Calculated properties

Calculations on CuAlZrS4 (space group Imma, #74) with HSE06 yield a calculated band-gap energy of 0.87 eV.
With r2SCAN, we obtain for a defect pair of substitutional Mg and a lattice vacancy in diamond (carbon) a binding energy for Mg_C^{+} + Va_C^{0} -> (Mg_C-Va_C)^{+} (isolated defects minus complex) of 7.81 eV, a binding energy for Mg_C^{0} + Va_C^{0} -> (Mg_C-Va_C)^{0} (isolated defects minus complex) of 8.65 eV, a binding energy for Mg_C^{-} + Va_C^{0} -> (Mg_C-Va_C)^{-} (isolated defects minus complex) of 8.48 eV and a binding energy for Mg_C^{-} + Va_C^{-} -> (Mg_C-Va_C)^{2-} (isolated defects minus complex) of 7.76 eV.
With r²SCAN+rVV10, we obtain for AcNb6Cl18 (space group R-3) an electron effective mass in the ab plane of 40 m_0 and an electron mass parallel to the c-axis of 37 m_0.
Calculations on C20H12FeN8Pd (space group P-1, #2) with r²SCAN with spin–orbit coupling yield an intrinsic electrical conductivity divided by the relaxation time at 900 K of 0.00015 ×10¹⁸ per Ω m s.
With r²SCAN+rVV10, we obtain for Y4SiPTe2 (space group P2/m, #10) a rigidity modulus of 48.0 GPa, a Young's modulus of 118 GPa, a Poisson's ratio σ of 0.23, a mass per unit volume of 5.26 g/cm^3, an inverse volume compressibility of 72.9 GPa and an A^U of 0.71.
With PET-MAD-S 1.6 (machine-learned potential), we obtain for Ta3Pd2 (space group I4/mmm, #139) a Hill shear modulus of 48.06 GPa, a Hill Young's modulus EH of 132.2 GPa, an elastic constant C11 of 203.7 GPa, an elastic constant C12 of 189.5 GPa, an elastic constant C13 of 143.3 GPa and an elastic constant C33 of 237.3 GPa.
With r²SCAN shifted to the HSE06 gap, we obtain for Ce2O(PO4)2 (space group Cmce) a refractive index na at 589 nm of 1.82, a RI at 589 nm (along b) of 2.03 and a refractive index along the c axis at 589 nm of 1.93.
With r2SCAN, we obtain for Ni2TiGa (space group P6_3/mmc, #194) an elastic modulus c11 of 301 GPa, an elastic modulus c12 of 129 GPa, an elastic modulus c13 of 109 GPa, an elastic modulus c33 of 291 GPa and an elastic modulus c44 of 43.9 GPa.
Calculations on Pb2InTaO6 (space group C2/m) with r2SCAN yield a VB1–VB2 splitting of 0.56 eV.
With PBEsol, we obtain for Li4Pb2S5O (space group Cm, #8) a frequency of the lowest Γ-point optical mode (negative values denote imaginary frequencies) of 40.57 cm-1.
With r²SCAN with spin–orbit coupling, we obtain for conduction electrons in Ca2AgTaO6 (space group P2_1/m, #11) (remark: The undoped crystal's own electrons and holes change the coefficient by 10 μV/K or more up to 10¹⁸ per cm³ at 600 K and up to 10¹⁹ at 900 K, and the second set's often at heavier doping and lower temperature too. Those values hang on the gap, and on giving electrons and holes the same relaxation time. r2SCAN usually makes a gap too narrow. HSE06 gives these bands a gap of 1.67 eV) a thermopower at 300 K for a doping level of 1e+18 cm⁻³ of -576 uV/K, a thermopower at 300 K for a doping level of 1e+19 cm⁻³ of -379 uV/K, a thermopower at 300 K for a doping level of 1e+20 cm⁻³ of -193 uV/K and a thermopower at 300 K for a doping level of 1e+21 cm⁻³ of -71 uV/K.
With r2SCAN, we obtain for Ag3Bi4O12 (space group Im-3) a formation energy of -0.71 eV/atom.
Calculations on a substitutional O impurity at the N site in strontium nitride fluoride (Sr2NF) (space group Fd-3m, #227) (in the growth that favours it most) with r²SCAN with HSE06 band edges yield an E_f(q = +1, EF = E_VBM) of -1.49 eV, an E_f(q = 0, EF = E_VBM) of 0.72 eV and an E_f(q = -1, EF = E_VBM) of 2.63 eV.
Calculations on Ni2GeTe (space group Pmmn, #59) with r2SCAN yield a density of states at the Fermi energy including spin-orbit interaction of 0.48 per eV per atom.
With r2SCAN, we obtain for silicon carbide (SiC) (space group I2_12_12_1, #24) (at 10 GPa) a frequency of the lowest Γ-point optical mode (negative values denote imaginary frequencies) of 245.4 cm-1.
Calculations on orthorhombic barium metasilicate with r2SCAN yield a 50th-percentile optical transition energy of 11.95 eV.